{"formula": "BeSeO3·H2O", "sg": "P212121", "xc": "r2SCAN meta-GGA", "remark": "signs depend on the cell's orientation", "ionic Pockels tensor component r63^ion [pm/V]": 0.44, "ionic Pockels tensor component r52^ion [pm/V]": 0.37, "ionic Pockels tensor component r41^ion [pm/V]": 0.00}